Simulation summary

Compound, Symmetry, Method, Result
Ca₂Cs₃Br₇, I4/mmm, r2SCAN meta-GGA, volume of the conventional unit cell 952.6 Å³; number of atoms in the cell 24
SrMg6Al2, P4/mmm, r2SCAN meta-GGA, volume of the conventional unit cell (Z = 1) 218.1 Å³